Calculated properties

Task: estimate the DFT-LDA result for simple cubic phosphorus.
Answer: volume of the unit cell (1 atom) 14.05 Å³

Q: What does MACE-MPA-0 (machine-learned potential) give for orthorhombic tridymite (silica) in C2221, No. 20?
A: The conventional cell volume (Z = 8) is 379.0 Å³.

Q: What does r2SCAN+rVV10 give for Sc2Sb2Se3S3 in Pm, No. 6?
A: The volume of the unit cell (10 atoms) is 248.8 Å³.

Task: estimate the r²SCAN result for LaCu6P2 in P4/mmm.
Answer: volume of the unit cell 131.7 Å³ and number of atoms in the cell 9

Q: What does GGA-PBEsol give for Cs4BaCaCl4IBr3 in Amm2, No. 38?
A: The unit cell volume (28 atoms) is 1145 Å³.

Task: estimate the HSE result for Ba2LaTaS6 in R-3, No. 148.
Answer: volume of the conventional unit cell (hexagonal axes, Z = 3) 811.7 Å³

Task: estimate the r2SCAN+rVV10 result for Ga3Sb2P in Cc, No. 9.
Answer: volume of the unit cell 607.2 Å³, number of formula units Z 4 and volume per atom 25.30 Å³

Q: What does PET-OMAD-S (machine-learned potential) give for Cu2InGaO4 in P2/m, No. 10?
A: The unit cell volume (8 atoms) is 97.99 Å³ and the volume per atom is 12.25 Å³.